compound	space group	theory	result
Mn3Pt	Pm-3m	PET-OMat-S (machine-learned potential)	unit cell volume (Z = 1) 52.33 Å³
Mg2STe	P3m1, No. 156	PET-MAD-S 1.6 (machine-learned potential)	unit cell volume 333.2 Å³; number of formula units Z 3
IrCrTa2	P4/mmm, No. 123	LAK	unit cell volume (Z = 1) 63.68 Å³
Pt3Cd	Pm-3m	GGA-PBE	volume of the unit cell 65.64 Å³; number of formula units Z 1